Calculated properties

| Crystal | Symmetry | Method | Result |
|---|---|---|---|
| MgCdTe2 | No. 156 | PET-OMat-S (machine-learned potential) | unit cell volume 141.7 Å³; number of formula units Z 1 |
| ScGaS3 | Cmc21 | HSE06+D3 | unit cell volume 418.0 Å³; number of formula units Z 4 |
| CsLaZnTe3 | No. 63 | r²SCAN | unit cell volume 954.0 Å³; number of formula units Z 4 |
| CrGa2 | No. 191 | DFT-LDA | unit cell volume (3 atoms) 42.35 Å³ |
| PaGe3 | No. 221 | r²SCAN | unit cell volume (4 atoms) 77.00 Å³ |
| CsMgI3 | P63/mmc | r2SCAN+U | unit cell volume (10 atoms) 420.5 Å³; volume per atom 42.05 Å³ |
| In2GaAl2N5 | No. 119 | PET-OMAD-S (machine-learned potential) | unit cell volume 250.3 Å³; number of formula units Z 2 |
| Ti2Ta3 | No. 166 | DFT-LDA | unit cell volume (hexagonal axes, Z = 3) 250.5 Å³ |
| SrCuGa2Al | I-4m2 | r²SCAN | unit cell volume 197.1 Å³; number of atoms in the cell 10 |
| Na2S | No. 129 | r²SCAN | unit cell volume 130.3 Å³; number of atoms in the cell 6 |
| Cd3Be3Se4Te2 | P3m1 | GGA-PBEsol | unit cell volume (Z = 1) 288.2 Å³; volume per atom 24.02 Å³ |
| GdHf16Ta(CN2)9N18 | P3 | r²SCAN | unit cell volume 778.7 Å³; number of atoms in the cell 63; volume per atom 12.36 Å³ |
| Cu2V3O6 | No. 2 | r2SCAN+U | unit cell volume (11 atoms) 133.2 Å³ |
| ZrTi2NbN4 | No. 160 | PET-OMAD-S (machine-learned potential) | unit cell volume (hexagonal axes) 245.0 Å³; number of formula units Z 3; volume per atom 10.21 Å³ |
| Na3OCl | Pm-3m | r2SCAN+rVV10 | unit cell volume 87.80 Å³; number of atoms in the cell 5 |
| Ti2TcB2 | P4/mbm | r²SCAN | unit cell volume 110.7 Å³; number of atoms in the cell 10 |
| CrCl2 | No. 58 | r2SCAN+U | unit cell volume (6 atoms) 140.8 Å³ |
| InGaAlAs3 | No. 8 | GGA-PBEsol | unit cell volume 293.6 Å³; number of formula units Z 2; volume per atom 24.47 Å³ |
| Nb5W | Cmmm | r2SCAN-L | unit cell volume (12 atoms) 212.7 Å³ |
| ZrVN2 | No. 166 | GGA-PBEsol | unit cell volume (hexagonal axes, Z = 3) 121.4 Å³ |
| alpha-GeTe | No. 160 | r2SCAN+rVV10 | unit cell volume (hexagonal axes, 6 atoms) 163.0 Å³; volume per atom 27.16 Å³ |
| RbCu2VS4 | Ama2 | PET-OMAD-S+D3(BJ) (machine-learned potential) | unit cell volume (32 atoms) 646.8 Å³; volume per atom 20.21 Å³ |
| USbBi | No. 129 | r²SCAN | unit cell volume (6 atoms) 177.9 Å³; volume per atom 29.65 Å³ |
| Ti5CrRu4 | No. 123 | r²SCAN | unit cell volume 144.3 Å³; number of atoms in the cell 10; volume per atom 14.43 Å³ |